Calculated properties

Within r2SCAN+U+rVV10, TlCdMnCl5 (#15) is found to have a n(Tl 6s) per atom summed over filled states of 2.0, a DOS-weighted average of E − E_VBM over occupied Tl 6s states of -2.77 eV, a n(Tl 6p) per atom summed over filled states of 0.7, a n(Cd 4d) per atom summed over filled states of 10, a DOS-weighted average of E − E_VBM over occupied Cd 4d states of -7.02 eV and a n(Mn 3d) per atom summed over filled states of 5.2.
Within DFT-r2SCAN, CsGdMo2O8 (P2/c) is found to have a n(Cs 5p) per atom summed over filled states of 6.0, a DOS-weighted average of E − E_VBM over occupied Cs 5p states of -5.91 eV, a n(Gd 5d) per atom summed over filled states of 1.1, a DOS-weighted average of E − E_VBM over occupied Gd 5d states of -2.88 eV, a n(Gd 4f) per atom summed over filled states of 7.1 and a DOS-weighted average of E − E_VBM over occupied Gd 4f states of -2.12 eV.
Sn3O4 (tritin tetroxide) (#135) was studied in DFT-r2SCAN, where its n(Sn 5s) per atom summed over filled states equals 1.3, its DOS-weighted average of E − E_VBM over occupied Sn 5s states equals -5.05 eV, its n(Sn 5p) per atom summed over filled states equals 1.1, its DOS-weighted average of E − E_VBM over occupied Sn 5p states equals -3.98 eV, its n(O 2p) per atom summed over filled states equals 5.0 and its DOS-weighted average of E − E_VBM over occupied O 2p states equals -4.11 eV.
C26H22Br2N2O4 (#2) was studied in r2SCAN+rVV10, where its n(C 2p) per atom summed over filled states equals 2.8, its DOS-weighted average of E − E_VBM over occupied C 2p states equals -4.60 eV, its n(H 1s) per atom summed over filled states equals 0.7, its DOS-weighted average of E − E_VBM over occupied H 1s states equals -5.59 eV, its n(O 2p) per atom summed over filled states equals 4.7 and its DOS-weighted average of E − E_VBM over occupied O 2p states equals -3.36 eV.
Ba5GaAt5 (#12) was studied in r2SCAN+rVV10, where its n(At 6p) per atom summed over filled states equals 5.7 and its normalized first moment of the occupied At 6p projected density of states about E_F equals -4.56 eV.
Within r2SCAN+rVV10, Y3In3TiS8 (#166) is found to have a n(Y 4d) per atom summed over filled states of 1.8, a n(In 5s) per atom summed over filled states of 1.8, a normalized first moment of the occupied In 5s projected density of states about E_F of -3.50 eV, a n(In 5p) per atom summed over filled states of 1.0, a n(Ti 3d) per atom summed over filled states of 2.5 and a normalized first moment of the occupied Ti 3d projected density of states about E_F of -3.57 eV.
Within r2SCAN+U, CaMg30MnO32 (P4/mmm) is found to have a n(Mn 3d) per atom summed over filled states of 5.2, a DOS-weighted average of E − E_VBM over occupied Mn 3d states of -2.52 eV, a n(O 2p) per atom summed over filled states of 5.5 and a DOS-weighted average of E − E_VBM over occupied O 2p states of -3.71 eV.
Within DFT-r2SCAN, Ti3Cu2Zn (#10) is found to have a n(Ti 3d) per atom summed over filled states of 3.1, a normalized first moment of the occupied Ti 3d projected density of states about E_F of -1.59 eV, a n(Cu 3d) per atom summed over filled states of 9.6, a normalized first moment of the occupied Cu 3d projected density of states about E_F of -3.45 eV, a n(Zn 3d) per atom summed over filled states of 9.9 and a normalized first moment of the occupied Zn 3d projected density of states about E_F of -7.30 eV.
NaScAt4 (#10) was studied in r2SCAN+rVV10, where its n(Sc 3d) per atom summed over filled states equals 1.6, its DOS-weighted average of E − E_VBM over occupied Sc 3d states equals -2.03 eV, its n(At 6p) per atom summed over filled states equals 5.4 and its DOS-weighted average of E − E_VBM over occupied At 6p states equals -1.77 eV.
La2Mg4IrAu (#38) was studied in DFT-r2SCAN, where its n(Au 5d) per atom summed over filled states equals 9.6 and its normalized first moment of the occupied Au 5d projected density of states about E_F equals -5.33 eV.
Within DFT-r2SCAN, ScGaO3 (#194) is found to have a n(Sc 3d) per atom summed over filled states of 1.1, a DOS-weighted average of E − E_VBM over occupied Sc 3d states of -2.48 eV, a n(Ga 4s) per atom summed over filled states of 0.5, a DOS-weighted average of E − E_VBM over occupied Ga 4s states of -5.89 eV, a n(Ga 4p) per atom summed over filled states of 0.7 and a DOS-weighted average of E − E_VBM over occupied Ga 4p states of -3.74 eV.
C7H4F2O2 (P21/c) was studied in r2SCAN+rVV10, where its n(C 2p) per atom summed over filled states equals 2.6, its DOS-weighted average of E − E_VBM over occupied C 2p states equals -4.92 eV, its n(H 1s) per atom summed over filled states equals 0.6, its DOS-weighted average of E − E_VBM over occupied H 1s states equals -5.90 eV, its n(O 2p) per atom summed over filled states equals 4.7 and its DOS-weighted average of E − E_VBM over occupied O 2p states equals -4.11 eV.